DFT results

Formula & Space group & Case & Theory & Result & experiment \\
\hline
AlPO$_4$ & No. 15 & - & r2SCAN & energy above hull (E$_{hull}$) 23 meV atom⁻¹; atomisation energy per atom 5.89 eV/atom; crystal density 1.48 g/cm^3 & AlPO4 (phase not stated): density 2566 kg/m³, or 2.566 g/cm³ (298 K) \\
baddeleyite (ZrO$_2$) & - & Mg–Nb complex ($\mathrm{Mg_{Zr}}$–$\mathrm{Nb_{Zr}}$) & HSE06 & net magnetic moment of the defect with charge -1 0 μ_B; net magnetic moment of the defect with charge -2 1 μ_B; net magnetic moment of the defect with charge -3 2 μ_B & - \\
VFe$_2$Pb$_3$ & No. 65 & - & PBEsol+DMFT & maximum long-time d-shell magnetic moment in the paramagnetic phase 2.211 μ_B; largest instantaneous d-shell magnetic moment 2.532 μ_B & - \\
YCuS$_2$ & No. 156 & - & PET-OMAD-S (machine-learned potential) & lowest optical phonon frequency at Γ (imaginary shown as negative) 100.6 cm-1 & - \\